Simulation summary

ZrOTe in P4/nmm; rVV10; cell volume V (6 atoms): 123.3 Å³
Hg2ZnSe3 in P3m1; DFT (LDA); cell volume V (6 atoms): 154.2 Å³
Ga5P4Sb in R3m; MS0; cell volume V (hexagonal axes): 655.1 Å³; number of formula units Z: 3; volume per atom: 21.84 Å³
Ca3LaTaAl3O12 in Amm2; vdW-DF-C09; cell volume V (40 atoms): 442.6 Å³; volume per atom: 11.06 Å³
LaCuO2 in P3m1; DFT-r2SCAN; cell volume V: 61.64 Å³; number of atoms in the cell: 4; volume per atom: 15.41 Å³
Sr6N3HBr2 in P-3m1; DFT-r2SCAN; cell volume V: 275.3 Å³; number of formula units Z: 1
GeSiO4 in P21; DFT-PBEsol; cell volume V: 175.1 Å³; number of formula units Z: 2
ZrC12 in Fm-3m; DFT-r2SCAN; cell volume V: 369.2 Å³; number of formula units Z: 4
KFeF4 (potassium tetrafluoroferrate(III)) in Cmc21; DFT-PBE; cell volume V: 379.9 Å³; number of atoms in the cell: 24
AgAuIn2Se4 in I-4; r2SCAN+D3(BJ); cell volume V (16 atoms): 438.3 Å³
Cd3ZnTe4 in R3m; DFT-r2SCAN; cell volume V (hexagonal axes): 805.2 Å³; number of atoms in the cell: 24
Sr4Li4Al3Sn in P3m1; SevenNet-l3i5 (machine-learned potential); cell volume V: 339.9 Å³; number of formula units Z: 1
spinel cadmium indate; RPBE; cell volume V (Z = 8): 833.3 Å³
Mo7Si3 in I-4m2; DFT-r2SCAN; cell volume V: 2017 Å³; number of atoms in the cell: 140
CrCu3 in I4/mmm; DFT-PBEsol; cell volume V (8 atoms): 95.79 Å³
NaICl3 in C2/m; r2SCAN+rVV10; cell volume V (20 atoms): 525.8 Å³; volume per atom: 26.29 Å³
HfNi5Pt6 in Cmmm; DFT-r2SCAN; cell volume V: 331.7 Å³; number of atoms in the cell: 24; volume per atom: 13.82 Å³
Nb2Rh in I4/mcm; PET-MAD-S 1.6 (machine-learned potential); cell volume V: 206.1 Å³; number of formula units Z: 4; volume per atom: 17.18 Å³
Cu2FeI4 in I-42m; BEEF-vdW; cell volume V (14 atoms): 470.0 Å³
TiN2 (titanium dinitride) in P-6m2; DFT-r2SCAN; cell volume V (Z = 1): 29.22 Å³
KAgTl2O2 in Cm; DFT (LDA); cell volume V (Z = 2): 239.6 Å³; volume per atom: 19.96 Å³
stannite copper zinc germanium selenide in I-42m; vdW-DF2; cell volume V (16 atoms): 400.6 Å³
CaMnCoP2 in I-4m2; DFT-HSE06; cell volume V: 142.1 Å³; number of atoms in the cell: 10
Ti2C in R-3m; DFT-PBE; cell volume V (hexagonal axes): 119.7 Å³; number of formula units Z: 3